First-principles data

Q: What does PET-OMAD-S (machine-learned potential) give for Mg3Pb3S5Se (space group P3m1)?
A: The volume of the unit cell (12 atoms) is 262.5 Å³ and the volume per atom is 21.87 Å³.

Q: What does LDA give for L12 TiPt3 (space group Pm-3m)?
A: The cell volume V is 58.44 Å³ and the number of atoms in the cell is 4.

Q: What does PBEsol give for Cs2InBr3Cl2 (space group Cm)?
A: The unit cell volume is 610.4 Å³, the number of atoms in the cell is 16 and the volume per atom is 38.15 Å³.

Q: What does LDA give for RbBaSbCl6 (space group P312) (remark: doubtful: it relaxed to a cell whose proportions differ from the given one's by over 8%)?
A: The cell volume V is 296.5 Å³ and the number of formula units Z is 1.

Task: estimate the PET-OMat-S (machine-learned potential) result for Ni2MnIn (space group Fm-3m).
Answer: cell volume (Z = 4) 220.5 Å³

Q: What does PET-MAD-S 1.6 (machine-learned potential) give for Nb3Zr2W3 (space group Immm)?
A: The unit cell volume is 292.1 Å³ and the number of atoms in the cell is 16.

Q: What does r²SCAN give for BaSr3Ca4Sn4 (space group Pm)?
A: The volume of the conventional unit cell (12 atoms) is 430.4 Å³ and the volume per atom is 35.87 Å³.

Task: estimate the SevenNet-l3i5 (machine-learned potential) result for Sr2ScPt4Ga3 (space group P-4m2).
Answer: volume of the unit cell (10 atoms) 208.9 Å³

Task: estimate the PET-OMat-S (machine-learned potential) result for NbAl2 (space group Cmmm).
Answer: cell volume V 195.8 Å³ and number of formula units Z 4

Task: estimate the PBEsol result for gallium nitride (space group P6_3/mmc).
Answer: cell volume V 38.52 Å³, number of atoms in the cell 4 and volume per atom 9.629 Å³

Task: estimate the r²SCAN result for ZrScPd16 (space group C2/m).
Answer: volume of the conventional unit cell 552.0 Å³, number of formula units Z 2 and volume per atom 15.33 Å³

Q: What does r²SCAN give for tin diselenide (space group Fd-3m)?
A: The unit cell volume (48 atoms) is 1308 Å³.

Task: estimate the TM result for LaInSe2 (space group Pmn2_1).
Answer: volume of the conventional unit cell (Z = 2) 209.4 Å³

Task: estimate the r²SCAN+rVV10 result for cubic aluminum nitride (space group F-43m).
Answer: unit cell volume (Z = 4) 83.20 Å³

Q: What does r²SCAN give for CsVO2(SO4) (space group Pbcm)?
A: The cell volume V (36 atoms) is 589.3 Å³.

Q: What does r²SCAN give for HgCdO2 (space group Cmcm)?
A: The cell volume V is 479.7 Å³, the number of formula units Z is 8 and the volume per atom is 14.99 Å³.

Task: estimate the r²SCAN result for NiSi3P4 (space group I-42m).
Answer: cell volume (16 atoms) 277.1 Å³

Q: What does r²SCAN give for LaIrO3 (space group Pnma)?
A: The unit cell volume (Z = 4) is 254.6 Å³.

Task: estimate the PBEsol result for TaSTe (space group F-43m).
Answer: unit-cell volume 1136 Å³ and number of atoms in the cell 48

Q: What does PBE+D3 give for mcconnellite (cuprous chromite)?
A: The cell volume (hexagonal axes, Z = 3) is 128.6 Å³.

Task: estimate the PET-MAD-S 1.6 (machine-learned potential) result for SnGeSe2 (space group C2/m).
Answer: unit cell volume 199.0 Å³ and number of formula units Z 2

Q: What does r²SCAN give for CeYH4 (space group P4/mmm)?
A: The conventional cell volume is 78.00 Å³ and the number of atoms in the cell is 6.

Q: What does r²SCAN give for NaFe4Sb12 (space group P2/m)?
A: The cell volume is 417.7 Å³ and the number of atoms in the cell is 17.

Task: estimate the SevenNet-l3i5 (machine-learned potential) result for Ga2SiO5 (space group Cmcm).
Answer: unit cell volume 333.0 Å³ and number of atoms in the cell 32